Calculated properties

* Na3NbO4 (C2/c, monoclinic): r2SCAN+rVV10 total magnetic moment per formula unit 0.00 μB
* ZnAl2GeN4 (Pmn21): r2SCAN+rVV10 total magnetic moment per formula unit 0.00 μB